First-principles data

compound	symmetry	theory	result
Ga3AlP3As	R3m	PET-OMAD-S (machine-learned potential)	volume of the unit cell (hexagonal axes) 499.4 Å³; number of formula units Z 3; volume per atom 20.81 Å³
PbCuAsS3	Pmn21	revPBE	volume of the unit cell 605.5 Å³; number of formula units Z 4
Ca2MgO2Br2	P3m1	r2SCAN+rVV10	volume of the unit cell 137.6 Å³; number of atoms in the cell 7
Sr2Mg3Al	P63/mmc	r2SCAN	volume of the unit cell (Z = 2) 345.8 Å³